formula, symmetry, theory, cell volume [Å³], number of formula units Z
LaYGa2, P4/mmm, DFT-PBEsol, 94.71, 1